Simulation summary

We ran DFT-r2SCAN on KAlSiO₄ (P31c, trigonal) and found that its position of the strongest Raman peak is 346 cm-1, its strongest Raman peak area as % of total spectral area is 66, its absolute Raman efficiency of the dominant peak is 29 ×10⁻⁹ per cm per sr, its Raman scattering efficiency integrated over the whole spectrum is 44 ×10⁻⁹ per cm per sr and its mean ε_∞ is 2.36.
When P3̄m1 La₂O₃(0001) covered by P3̄m1 CaI₂(0001) is calculated with r2SCAN+rVV10, the work of separation per unit area is 0.22 J m⁻², the shortest interfacial contact distance is 3.40 Å and the interface dipole is -0.16 eV.